{"compound": "monoclinic Ag₅Sn", "space_group": "C2", "method": "DFT (r2SCAN)", "single-crystal elastic constant C11 [GPa]": 115, "single-crystal elastic constant C12 [GPa]": 93.3, "single-crystal elastic constant C13 [GPa]": 69.9, "single-crystal elastic constant C22 [GPa]": 117, "single-crystal elastic constant C23 [GPa]": 69.8, "single-crystal elastic constant C33 [GPa]": 146}
{"compound": "PON", "space_group": "Cc", "method": "DFT (r2SCAN)", "single-crystal elastic constant C46 [GPa]": -9.6}
{"compound": "orthorhombic bismuth telluride (Bi₂Te₃)", "space_group": "Pnma", "method": "r2SCAN+rVV10", "remark": "elastically unstable", "single-crystal elastic constant C11 [GPa]": 23.6, "single-crystal elastic constant C12 [GPa]": 14.1, "single-crystal elastic constant C13 [GPa]": 17.7, "single-crystal elastic constant C22 [GPa]": 59.1, "single-crystal elastic constant C23 [GPa]": 22.0, "single-crystal elastic constant C33 [GPa]": 51.9}
{"compound": "monoclinic Y₂ScGa₂", "space_group": "C2/m", "method": "DFT (r2SCAN)", "single-crystal elastic constant C11 [GPa]": 91.9, "single-crystal elastic constant C12 [GPa]": 57.8, "single-crystal elastic constant C13 [GPa]": 33.8, "single-crystal elastic constant C22 [GPa]": 97.6, "single-crystal elastic constant C23 [GPa]": 54.6, "single-crystal elastic constant C33 [GPa]": 114}
{"compound": "tetragonal In₄PbBi₃", "space_group": "I4/mcm", "method": "r2SCAN+rVV10", "single-crystal elastic constant C11 [GPa]": 64.1, "single-crystal elastic constant C12 [GPa]": 57.9, "single-crystal elastic constant C13 [GPa]": 27.4, "single-crystal elastic constant C33 [GPa]": 65.6, "single-crystal elastic constant C44 [GPa]": 18.8, "single-crystal elastic constant C66 [GPa]": 8.5}
{"compound": "tetragonal BaMg₂NiGa", "space_group": "P4/mmm", "method": "DFT (r2SCAN)", "single-crystal elastic constant C11 [GPa]": 117, "single-crystal elastic constant C12 [GPa]": 7.7, "single-crystal elastic constant C13 [GPa]": 9.6, "single-crystal elastic constant C33 [GPa]": 141, "single-crystal elastic constant C44 [GPa]": 23.5, "single-crystal elastic constant C66 [GPa]": 21.0}
{"compound": "monoclinic Ba₆TeSe₅", "space_group": "C2/m", "method": "r2SCAN+rVV10", "single-crystal elastic constant C46 [GPa]": 11.5}
{"compound": "cubic Pd₇Ag", "space_group": "Fm-3m", "method": "DFT (r2SCAN)", "single-crystal elastic constant C11 [GPa]": 210, "single-crystal elastic constant C12 [GPa]": 150, "single-crystal elastic constant C44 [GPa]": 81.2}
{"compound": "triclinic Ba₂Zn₇F₁₈", "space_group": "P-1", "method": "DFT (r2SCAN)", "single-crystal elastic constant C11 [GPa]": 124, "single-crystal elastic constant C12 [GPa]": 61.8, "single-crystal elastic constant C13 [GPa]": 62.1, "single-crystal elastic constant C22 [GPa]": 126, "single-crystal elastic constant C23 [GPa]": 57.5, "single-crystal elastic constant C33 [GPa]": 107}
{"compound": "triclinic C₁₀H₁₃BiCl₂O₂", "space_group": "P-1", "method": "r2SCAN+rVV10", "single-crystal elastic constant C24 [GPa]": -0.2, "single-crystal elastic constant C25 [GPa]": -2.7, "single-crystal elastic constant C26 [GPa]": -0.2, "single-crystal elastic constant C34 [GPa]": 0.2, "single-crystal elastic constant C35 [GPa]": -2.5, "single-crystal elastic constant C36 [GPa]": -0.2}
{"compound": "V2O5", "space_group": "Cc", "method": "DFT (r2SCAN)", "single-crystal elastic constant C46 [GPa]": -6.5}
{"compound": "monoclinic C₂₀H₁₂Ag₂O₄", "space_group": "C2/c", "method": "r2SCAN+rVV10", "single-crystal elastic constant C44 [GPa]": 13.5, "single-crystal elastic constant C55 [GPa]": 7.0, "single-crystal elastic constant C66 [GPa]": 2.2, "single-crystal elastic constant C15 [GPa]": 0.6, "single-crystal elastic constant C25 [GPa]": 0.3, "single-crystal elastic constant C35 [GPa]": -0.1}
{"compound": "Ag3SeO3F3", "space_group": "R3", "method": "DFT (r2SCAN)", "single-crystal elastic constant C11 [GPa]": 112, "single-crystal elastic constant C12 [GPa]": 94.2, "single-crystal elastic constant C13 [GPa]": 59.4, "single-crystal elastic constant C33 [GPa]": 53.9, "single-crystal elastic constant C44 [GPa]": 13.3, "single-crystal elastic constant C14 [GPa]": 0.8}
{"compound": "orthorhombic KTiF₄", "space_group": "Pnma", "method": "r2SCAN+U", "single-crystal elastic constant C11 [GPa]": 49.5, "single-crystal elastic constant C12 [GPa]": 23.2, "single-crystal elastic constant C13 [GPa]": 21.4, "single-crystal elastic constant C22 [GPa]": 105, "single-crystal elastic constant C23 [GPa]": -3.4, "single-crystal elastic constant C33 [GPa]": 91.8}
{"compound": "monoclinic BaLa₂Ge₂S₈", "space_group": "Cc", "method": "r2SCAN+rVV10 and r2SCAN", "single-crystal elastic constant C11 [GPa]": 55.7, "single-crystal elastic constant C12 [GPa]": 30.1, "single-crystal elastic constant C13 [GPa]": 28.0, "single-crystal elastic constant C22 [GPa]": 63.6, "single-crystal elastic constant C23 [GPa]": 33.2, "single-crystal elastic constant C33 [GPa]": 83.8}
{"compound": "orthorhombic La₂AlSi", "space_group": "Amm2", "method": "DFT (r2SCAN)", "single-crystal elastic constant C44 [GPa]": 33.6, "single-crystal elastic constant C55 [GPa]": 25.8, "single-crystal elastic constant C66 [GPa]": 58.6}
{"compound": "monoclinic molybdenum ditelluride", "method": "r2SCAN+rVV10", "single-crystal elastic constant C11 [GPa]": 151, "single-crystal elastic constant C12 [GPa]": 39.7, "single-crystal elastic constant C13 [GPa]": 18.7, "single-crystal elastic constant C22 [GPa]": 117, "single-crystal elastic constant C23 [GPa]": 25.0, "single-crystal elastic constant C33 [GPa]": 29.2}
{"compound": "monoclinic ScPt₂", "space_group": "C2/m", "method": "DFT (r2SCAN)", "single-crystal elastic constant C46 [GPa]": 6.0}
{"compound": "monoclinic NH₄VP₂O₇", "space_group": "P2₁/c", "method": "r2SCAN+U", "single-crystal elastic constant C44 [GPa]": 33.6, "single-crystal elastic constant C55 [GPa]": 31.6, "single-crystal elastic constant C66 [GPa]": 65.0, "single-crystal elastic constant C15 [GPa]": 13.9, "single-crystal elastic constant C25 [GPa]": 11.4, "single-crystal elastic constant C35 [GPa]": 3.4}
{"compound": "PtCrTe4", "space_group": "P2/m", "method": "r2SCAN+rVV10", "single-crystal elastic constant C11 [GPa]": 47.6, "single-crystal elastic constant C12 [GPa]": 28.3, "single-crystal elastic constant C13 [GPa]": 33.9, "single-crystal elastic constant C22 [GPa]": 112, "single-crystal elastic constant C23 [GPa]": 41.5, "single-crystal elastic constant C33 [GPa]": 93.1}
{"compound": "monoclinic RbAu(IO₃)₄", "space_group": "C2", "method": "DFT (r2SCAN)", "single-crystal elastic constant C44 [GPa]": 14.2, "single-crystal elastic constant C55 [GPa]": 21.2, "single-crystal elastic constant C66 [GPa]": 13.4, "single-crystal elastic constant C15 [GPa]": -1.0, "single-crystal elastic constant C25 [GPa]": -5.1, "single-crystal elastic constant C35 [GPa]": 7.9}
{"compound": "LaY2ZrN4", "space_group": "P2/m", "method": "DFT (r2SCAN)", "single-crystal elastic constant C44 [GPa]": 124, "single-crystal elastic constant C55 [GPa]": 116, "single-crystal elastic constant C66 [GPa]": 116, "single-crystal elastic constant C15 [GPa]": -7.6, "single-crystal elastic constant C25 [GPa]": 5.9, "single-crystal elastic constant C35 [GPa]": -1.7}
{"compound": "monoclinic C₆H₄PbS₂", "space_group": "P2₁/c", "method": "r2SCAN+rVV10", "single-crystal elastic constant C11 [GPa]": 30.9, "single-crystal elastic constant C12 [GPa]": 25.7, "single-crystal elastic constant C13 [GPa]": 18.5, "single-crystal elastic constant C22 [GPa]": 38.1, "single-crystal elastic constant C23 [GPa]": 25.7, "single-crystal elastic constant C33 [GPa]": 86.4}
{"compound": "orthorhombic CsCdAuS₂", "space_group": "Cmme", "method": "r2SCAN+rVV10", "single-crystal elastic constant C11 [GPa]": 40.2, "single-crystal elastic constant C12 [GPa]": 11.3, "single-crystal elastic constant C13 [GPa]": 17.7, "single-crystal elastic constant C22 [GPa]": 45.2, "single-crystal elastic constant C23 [GPa]": 26.8, "single-crystal elastic constant C33 [GPa]": 42.1}